Crystal & Symmetry & Theory & Result \\
\hline
Zr3ZnC & Cmcm & r2SCAN & interband ε2 (0.5 eV) 41; interband ε2 (0.75 eV) 31; interband ε2 (1 eV) 29; interband ε2 (1.25 eV) 26; interband ε2 (1.5 eV) 24; interband ε2 (2 eV) 14 \\
Mg6Pt5Cu & P2/m & r2SCAN & interband ε2 (0.5 eV) 91; interband ε2 (0.75 eV) 39; interband ε2 (1 eV) 26; interband ε2 (1.25 eV) 22; interband ε2 (1.5 eV) 21; interband ε2 (2 eV) 15 \\
NbPd12In3 & P4/mmm & r2SCAN & interband ε2 (0.5 eV) 51; interband ε2 (0.75 eV) 46; interband ε2 (1 eV) 36; interband ε2 (1.25 eV) 39; interband ε2 (1.5 eV) 45; interband ε2 (2 eV) 30 \\
SrCaIr2N2 & P-4m2 & r2SCAN & interband ε2 (0.5 eV) 31; interband ε2 (0.75 eV) 23; interband ε2 (1 eV) 14; interband ε2 (1.25 eV) 11; interband ε2 (1.5 eV) 7.8; interband ε2 (2 eV) 4.0 \\
ThPd2Ge2 & I4/mmm & r2SCAN & interband ε2 (0.5 eV) 22; interband ε2 (0.75 eV) 25; interband ε2 (1 eV) 22; interband ε2 (1.25 eV) 15; interband ε2 (1.5 eV) 15; interband ε2 (2 eV) 16 \\
Li4RhH4 & I4/m & r2SCAN & interband ε2 (0.5 eV) 9.4; interband ε2 (0.75 eV) 9.3; interband ε2 (1 eV) 7.1; interband ε2 (1.25 eV) 3.7; interband ε2 (1.5 eV) 1.4; interband ε2 (2 eV) 0.57 \\
La2SiN3 & Cmce & r2SCAN & interband ε2 (0.5 eV) 15; interband ε2 (0.75 eV) 20; interband ε2 (1 eV) 4.1; interband ε2 (1.25 eV) 4.7; interband ε2 (1.5 eV) 3.1; interband ε2 (2 eV) 1.5 \\
Ba2Ga3Al & Cm & r2SCAN & interband ε2 (3 eV) 20; interband ε2 (5 eV) 4.2 \\
SrPdSnGe2 & I4mm & r2SCAN & interband ε2 (0.5 eV) 65; interband ε2 (0.75 eV) 21; interband ε2 (1 eV) 22; interband ε2 (1.25 eV) 20; interband ε2 (1.5 eV) 16; interband ε2 (2 eV) 13 \\
RuRh2Zn & P4/mmm & r2SCAN & interband ε2 (0.5 eV) 122; interband ε2 (0.75 eV) 86; interband ε2 (1 eV) 80; interband ε2 (1.25 eV) 73; interband ε2 (1.5 eV) 48; interband ε2 (2 eV) 38 \\
Ba4PtGa3 & Pmm2 & r2SCAN & interband ε2 (3 eV) 7.4; interband ε2 (5 eV) 4.6 \\
Ba2NiAsN & P4/mmm & r2SCAN & interband ε2 (0.5 eV) 2.4; interband ε2 (0.75 eV) 2.8; interband ε2 (1 eV) 3.3; interband ε2 (1.25 eV) 3.7; interband ε2 (1.5 eV) 3.1; interband ε2 (2 eV) 3.4 \\
Ba5Sn4 & C2/m & r2SCAN & interband ε2 (0.5 eV) 9.7; interband ε2 (0.75 eV) 6.3; interband ε2 (1 eV) 11; interband ε2 (1.25 eV) 13; interband ε2 (1.5 eV) 15; interband ε2 (2 eV) 13 \\
NbNiCu & Immm & r2SCAN & interband ε2 (0.5 eV) 49; interband ε2 (0.75 eV) 31; interband ε2 (1 eV) 26; interband ε2 (1.25 eV) 29; interband ε2 (1.5 eV) 36; interband ε2 (2 eV) 24 \\
La4BiAs2Se & P2/m & r²SCAN+rVV10 & interband ε2 (3 eV) 8.3; interband ε2 (5 eV) 8.5 \\
Au2InTe & P4/mmm & r2SCAN & interband ε2 (3 eV) 9.5; interband ε2 (5 eV) 3.7 \\
Ag4Al5 & P-1 & r2SCAN & interband ε2 (0.5 eV) 144; interband ε2 (0.75 eV) 90; interband ε2 (1 eV) 63; interband ε2 (1.25 eV) 48; interband ε2 (1.5 eV) 39; interband ε2 (2 eV) 21 \\
LaAg4In8 & I4/mmm & r2SCAN & interband ε2 (0.5 eV) 105; interband ε2 (0.75 eV) 77; interband ε2 (1 eV) 69; interband ε2 (1.25 eV) 52; interband ε2 (1.5 eV) 41; interband ε2 (2 eV) 26 \\
Y2MgZn6 & P-3m1 & r2SCAN & interband ε2 (3 eV) 10; interband ε2 (5 eV) 6.0 \\
Cu3Zn2 & R-3m & r2SCAN & interband ε2 (0.5 eV) 52; interband ε2 (0.75 eV) 19; interband ε2 (1 eV) 11; interband ε2 (1.25 eV) 11; interband ε2 (1.5 eV) 8.3; interband ε2 (2 eV) 5.8 \\
Sr2AgAl4Si3 & P-4m2 & r2SCAN & interband ε2 (3 eV) 17; interband ε2 (5 eV) 6.1 \\
V2CrNi9 & P4/mmm & r2SCAN & interband ε2 (0.5 eV) 94; interband ε2 (0.75 eV) 67; interband ε2 (1 eV) 56; interband ε2 (1.25 eV) 46; interband ε2 (1.5 eV) 49; interband ε2 (2 eV) 43 \\
Sr3Ni2In3 & Cmcm & r2SCAN & interband ε2 (0.5 eV) 86; interband ε2 (0.75 eV) 48; interband ε2 (1 eV) 31; interband ε2 (1.25 eV) 19; interband ε2 (1.5 eV) 15; interband ε2 (2 eV) 13 \\
UAuGe & P63/mmc & r2SCAN & interband ε2 (3 eV) 11; interband ε2 (5 eV) 9.5 \\
Pt2AuBi4 & Fd-3m & r²SCAN+rVV10 & interband ε2 (0.5 eV) 30; interband ε2 (0.75 eV) 39; interband ε2 (1 eV) 42; interband ε2 (1.25 eV) 25; interband ε2 (1.5 eV) 24; interband ε2 (2 eV) 29 \\
ZrNi2Ga2 & P4/nmm & r2SCAN & interband ε2 (3 eV) 14; interband ε2 (5 eV) 8.2 \\
YSc2Mg & P4mm & r2SCAN & interband ε2 (3 eV) 8.9; interband ε2 (5 eV) 4.4 \\
Th4SiPTe2 & P2/m & r²SCAN+rVV10 & interband ε2 (0.5 eV) 34; interband ε2 (0.75 eV) 17; interband ε2 (1 eV) 14; interband ε2 (1.25 eV) 21; interband ε2 (1.5 eV) 14; interband ε2 (2 eV) 5.5 \\
Ba2BiAs2 & Cmmm & r²SCAN+rVV10 & interband ε2 (0.5 eV) 7.6; interband ε2 (0.75 eV) 7.2; interband ε2 (1 eV) 6.6; interband ε2 (1.25 eV) 6.4; interband ε2 (1.5 eV) 7.2; interband ε2 (2 eV) 13 \\
La7Co2In3 & Cmmm & r2SCAN & interband ε2 (3 eV) 13; interband ε2 (5 eV) 6.6 \\
BaLaZn10 & Pmmm & r2SCAN & interband ε2 (3 eV) 12; interband ε2 (5 eV) 4.9 \\
Ba2ZnSn2 & C2/m & r2SCAN & interband ε2 (0.5 eV) 12; interband ε2 (0.75 eV) 19; interband ε2 (1 eV) 15; interband ε2 (1.25 eV) 14; interband ε2 (1.5 eV) 16; interband ε2 (2 eV) 16 \\